First-principles data

CsHS3 [P21, #4] by r²SCAN+rVV10 => principal EFG component Vzz at the Cs site -3.40 ×10²¹ V/m², η of the EFG at Cs 0.92, Cs quadrupolar coupling magnitude 0.282 MHz, highest NQR transition frequency for Cs 0.055 MHz, principal EFG component Vzz at the H site 1.28 ×10²¹ V/m², η of the EFG at H 0.13
MnMoO6Te [P21212, #18] by r²SCAN+U+rVV10 => conduction-band effective mass along a 1.0 m0, me* along b 1.3 m0, me*[001] 12 m0
Br18Hg8Mg9(0001) surface [P-3m1, #164] by r2SCAN => surface energy 0.03 J m⁻²
Cs3Pd2RbSeTe3 [P1, #1] by HSE06 (remark: doubtful: it includes the strain energy of another functional's geometry) => mixing energy relative to Cs3RbPd2Te4 and Cs3RbPd2Se4 in the C2 structure 8.055 meV per atom